Calculated properties

monoclinic MoPt3Te8 (C2/m) was studied in r²SCAN+rVV10, where its average volume per atom equals 25.6 Å³ per atom.